Calculated properties

Crystal & Symmetry & Functional & Result \\
\hline
C$_2$H$_9$N$_4$O$_4$PS & P$\bar{1}$ & r2SCAN+rVV10 & electrons per atom (filled shells, C 2p) 1.8; band centre from the valence band top (filled shells, C 2p) -6.32 eV; electrons per atom (filled shells, H 1s) 0.4; band centre from the valence band top (filled shells, H 1s) -8.09 eV; electrons per atom (filled shells, P 3p) 1.1; band centre from the valence band top (filled shells, P 3p) -6.22 eV \\
SrIrCu$_2$ & R$\bar{3}$m & r2SCAN meta-GGA & plasma frequency 4.00 eV; rms Fermi velocity 4.85 ×10⁵ m/s; resistivity times mean free path 16.0 ×10⁻¹⁶ Ω m²; lowest plasma frequency 2.66 eV; highest plasma frequency 4.52 eV; resistivity times mean free path along best axis 12.1 ×10⁻¹⁶ Ω m² \\